DFT results

1. rhombohedral Fe3 Ni1 (R-3m): LAK net magnetic moment 2.24 μB/atom
2. tetragonal B2 Co1 Fe2 (P4/mbm): DFT (r2SCAN) net magnetic moment 1.24 μB/atom